r2SCAN run on Ac4Be3O9 (space group P212121) finished: conventional cell volume (Z = 4) = 901.1 Å³
PBEsol run on In₂GaAlN₄ (space group I4̄) finished: conventional cell volume = 207.3 Å³, number of atoms in the cell = 16
r2SCAN+rVV10 run on CaY₂ThTe₆ (space group C2/m) finished: conventional cell volume = 1429 Å³, number of formula units Z = 4
r2SCAN+rVV10 run on TlScSe₂ (space group P6₃/mmc) finished: conventional cell volume (Z = 2) = 204.6 Å³
r2SCAN run on CuSbSe (space group Pnma) finished: conventional cell volume = 297.9 Å³, number of atoms in the cell = 12
r2SCAN+D3(BJ) run on WNb2S6 (space group P-6m2) finished: conventional cell volume (Z = 1) = 173.7 Å³
SevenNet-l3i5 (machine-learned potential) run on NbZr₂Zn₃ (space group P4/mmm) finished: conventional cell volume (Z = 1) = 107.7 Å³
r2SCAN run on La₂Fe₄AlSi₃ (space group Amm2) finished: conventional cell volume (Z = 2) = 356.6 Å³
r2SCAN+rVV10 run on CdSn₂ZnO₄ (space group P4mm) finished: conventional cell volume (8 atoms) = 118.9 Å³
vdW-DF2 run on Sn₄As₇N (space group R3) finished: conventional cell volume (hexagonal axes) = 992.2 Å³, number of atoms in the cell = 36, volume per atom = 27.56 Å³
r2SCANh run on BaMn₂Sb₂ (space group I4/mmm) finished: conventional cell volume (10 atoms) = 287.5 Å³, volume per atom = 28.75 Å³
HSE06+D3(BJ) run on ZrTiVS₆ (space group Cm) finished: conventional cell volume = 337.5 Å³, number of formula units Z = 2